compound  symmetry  theory  result
SrGa2PtO6  R-3  PBEsol  unit-cell volume (hexagonal axes) 406.9 Å³; number of atoms in the cell 30
Li2ScBiS4  C2/m  vdW-DF  unit-cell volume 336.3 Å³; number of atoms in the cell 16; volume per atom 21.02 Å³
ScAuTe2  R-3m  HSE06  unit-cell volume (hexagonal axes, Z = 3) 316.3 Å³; volume per atom 26.36 Å³
IrSnTe4  P2/m  rVV10  unit-cell volume (6 atoms) 173.4 Å³
PtPdSi4  R-3m  PET-MAD-S 1.6 (machine-learned potential)  unit-cell volume (hexagonal axes) 273.5 Å³; number of atoms in the cell 18
SrZn3Ag2  P6/mmm  AM05  unit-cell volume 114.9 Å³; number of formula units Z 1; volume per atom 19.14 Å³
K2AuLiTe2  C2/m  PBEsol  unit-cell volume 433.7 Å³; number of atoms in the cell 12
Hf2TiVTa4Ge4  Amm2  PET-MAD-S 1.6 (machine-learned potential)  unit-cell volume (Z = 2) 417.1 Å³
GaAs  P63/mmc  PBE  unit-cell volume 79.42 Å³; number of atoms in the cell 4
HfNiGe  Pnma  PET-MAD-S 1.6 (machine-learned potential)  unit-cell volume 181.4 Å³; number of formula units Z 4
HfTaNbC3  P-3m1  BLYP  unit-cell volume (Z = 2) 144.8 Å³
Ca2TiRuO6  P4/mmm  LDA  unit-cell volume (Z = 1) 110.2 Å³
InGa3N4  I-42m  r2SCAN  unit-cell volume 197.1 Å³; number of formula units Z 2
Hf15TiO32  R3m  r2SCAN  unit-cell volume (hexagonal axes, 144 atoms) 1571 Å³
HfMoTiN3  P3m1  PET-OMat-S (machine-learned potential)  unit-cell volume 63.18 Å³; number of formula units Z 1; volume per atom 10.53 Å³
Mo4Co2CuNi  Pmm2  PBEsol  unit-cell volume 203.6 Å³; number of atoms in the cell 16
Ti2NbAl5  I4/mmm  r2SCAN  unit-cell volume (Z = 2) 253.5 Å³
CsBiS2  R3m  HSE06  unit-cell volume (hexagonal axes, 12 atoms) 367.0 Å³
HfTa2TiO8  P2/m  PET-OMat-S (machine-learned potential)  unit-cell volume 143.7 Å³; number of atoms in the cell 12; volume per atom 11.98 Å³
Cd4SeTe3  Amm2  r2SCAN0  unit-cell volume 529.4 Å³; number of formula units Z 2; volume per atom 33.09 Å³
Mg8S7Se  P3m1  PBE  unit-cell volume 376.2 Å³; number of atoms in the cell 16; volume per atom 23.51 Å³
AgNO3  R3m  LAK  unit-cell volume (hexagonal axes) 186.5 Å³; number of atoms in the cell 15
PtS2  P-3m1  LDA  unit-cell volume (3 atoms) 49.41 Å³
Ba2CeAcSe4  P2/m  r2SCAN+rVV10  unit-cell volume 257.2 Å³; number of formula units Z 1; volume per atom 32.15 Å³